Calculated properties

CsAgSn3 (I4mm); r²SCAN+rVV10; contribution of {001} to the surface area of the equilibrium crystal shape (ECS) 8.8 %